Simulation summary

formula & symmetry & method & result \\
\hline
C1 Hf3 P1 & #63 & r²SCAN & volume per atom 15.9 Å3/atom \\
Ir1 La1 O1 Si1 & #129 & PBEsol & lowest optical phonon frequency at Γ (imaginary shown as negative) 98.30 1/cm \\